crystal  space group  theory  energy separation between the spin-up and spin-down valence band maxima [eV]  spin splitting between the conduction band edges [eV]
SmMn(SeO3)2Cl  P-1  r²SCAN+U  0.92  0.01
ZrVO4  I41/a  r²SCAN+U  2.12  0.82